crystal & symmetry & system & method & remark & result \\
\hline
Au$_2$Pt & R$\bar{3}$m & - & r²SCAN & - & resistivity–mean free path product along the worst axis 12.3 ×10⁻¹⁶ Ω m² \\
Mn2MoN & R3m & -1% biaxial strain in the (11-20) plane & PBEsol & - & density of states N(E) averaged over approximately E$_F$ ± 0.2 eV 1.021 states/eV per atom; mean magnitude of the group velocity on the Fermi surface 2.578 10⁵ m/s; spin polarisation near the Fermi level -5.66 %; highest spin magnetic moment among all atomic sites 0.922 Bohr magnetons; total energy per atom referenced to zero strain 2.994 meV per atom; average in-plane stress (tensile positive) -4.821 GPa \\
PdGeTeO$_6$ & P312 & - & r²SCAN & - & maximum local magnetic moment 1.36 Bohr magnetons; J$_s$ 0.00 T; magnetic energy difference ΔE = E$_{other}$ − E$_{FM}$ (lowest-energy other order) -42 meV per magnetic atom \\
ZnMg$_2$TeO$_6$ & R3 & - & r²SCAN & - & ion-clamped dielectric constant 3.60; ionic dielectric constant 8.00; refractive index n 1.90; optical birefringence 0.000; below-bandgap Fresnel reflectance 0.096; optical polarizability 11.8 Å³ per formula unit \\
LiBi2PdO6 & R3 & - & HSE06 & - & calculated minimum direct band gap 1.22 eV; calculated electronic band gap E$_g$ with SOC included 1.12 eV \\
Sn$_6$Mn$_6$Tb & P6/mmm & - & r²SCAN & - & Sn 5p orbital occupancy per atom 3.0; mean energy of the filled tin 5p states measured from the Fermi level -3.25 eV \\
WO2F2 & Pmc21 & holes & HSE06 + spin-orbit coupling & - & Seebeck coefficient S at T = 300 K and doping concentration 1e+18 cm⁻³ 623 μV K⁻¹; Seebeck coefficient S at T = 300 K and doping concentration 1e+19 cm⁻³ 424 μV K⁻¹; Seebeck coefficient S at T = 300 K and doping concentration 1e+20 cm⁻³ 227 μV K⁻¹; Seebeck coefficient S at T = 300 K and doping concentration 1e+21 cm⁻³ 50 μV K⁻¹ \\
Na$_2$RbH$_3$ & Immm & - & HSE06 & - & calculated minimum direct band gap 4.18 eV; calculated electronic band gap E$_g$ with SOC included 4.06 eV \\
O1-NiO$_2$ & P$\bar{3}$m1 & +3.6% [1$\bar{1}$00]/[0001] shear strain & r²SCAN+D3(BJ) & - & lowest optical phonon frequency at Γ (imaginary shown as negative) 531.4 cm-1 \\
TiLa$_6$Ge$_2$S$_{14}$ & P3 & - & r²SCAN & - & band gap pressure coefficient -8.0 meV/GPa; calculated band-gap deformation potential dE_g/d ln V 0.51 eV; calculated rate of change of the minimum vertical gap with the natural logarithm of volume 0.49 eV; fractional change in magnetic moment per fractional change in volume 0.07; bulk modulus B 63.6 GPa \\
AlInMn & P4$_2$/mmc & - & HSE12s & not the ground state; doubtful; without LO-TO splitting & highest-frequency Γ mode without LO–TO splitting 274 cm-1 \\
Ba3BiI3 & Pm-3m & - & r²SCAN+rVV10 & - & I quadrupolar asymmetry parameter η$_Q$ 0.00; modulus of the iodine nuclear quadrupole coupling e²Qq/h 179 MHz; highest pure quadrupole resonance frequency of iodine 53.6 MHz \\